Computed values

- NaCrTi2O6 (C2/m): DFT-r2SCAN cell volume V 253.8 Å³, number of formula units Z 2
- Mg₂HgZnS₄ (I4̄2m): DFT-r2SCAN cell volume V (16 atoms) 361.2 Å³
- TiAuAl (P63/mmc): EAM (force field) (remark: doubtful: it relaxed to a cell whose proportions differ from the given one's by over 8%) cell volume V (Z = 2) 107.2 Å³, volume per atom 17.86 Å³
- silicon diselenide (C222₁): BEEF-vdW cell volume V (24 atoms) 712.4 Å³, volume per atom 29.68 Å³
- RhNi7 (Fm-3m): DFT-r2SCAN cell volume V 353.6 Å³, number of formula units Z 4
- LiCu₅ (P6/mmm): DFT-PBEsol cell volume V 80.08 Å³, number of formula units Z 1
- In2Fe2SbTe3 (Imm2): DFT-PBEsol cell volume V 386.1 Å³, number of atoms in the cell 16
- TlMo3Se3 (P63/m): DFT-r2SCAN cell volume V (Z = 2) 325.1 Å³, volume per atom 23.22 Å³
- Pm(OH)₃ (P6₃/m): DFT-r2SCAN cell volume V (Z = 2) 130.9 Å³
- niobium gallium carbide (R3m): DFT-r2SCAN cell volume V (hexagonal axes, 12 atoms) 172.8 Å³, volume per atom 14.40 Å³
- KLiThTe3 (Cmcm): r2SCAN+rVV10 cell volume V (Z = 4) 815.8 Å³, volume per atom 33.99 Å³
- CsSbF4 (C2): DFT-PBEsol cell volume V 259.6 Å³, number of formula units Z 2